| Compound | Symmetry | Method | Result |
|---|---|---|---|
| AuCu<sub>2</sub>SbSe<sub>4</sub> | I-42m | r2SCAN meta-GGA | nearest-neighbour Cu–Se distance 2.41 angstrom; nearest-neighbour Au–Se distance 2.59 angstrom; nearest-neighbour Sb–Se distance 2.60 angstrom |
| C<sub>18</sub>H<sub>8</sub>BrCl<sub>2</sub>F<sub>3</sub>N<sub>4</sub> | P-1 | r2SCAN+rVV10 | nearest-neighbour C–H distance 1.08 angstrom; nearest-neighbour C–N distance 1.16 angstrom; nearest-neighbour C–F distance 1.34 angstrom; minimum N–N interatomic distance 1.34 angstrom; minimum C–C interatomic distance 1.38 angstrom; nearest-neighbour C–Cl distance 1.72 angstrom |